First-principles data

We ran r²SCAN+rVV10 on C14H6CuN7 in No. 20 and found that its energy above hull is 352 meV/atom, its cohesive energy is 5.47 eV/atom and its density is 1.53 g/cm³.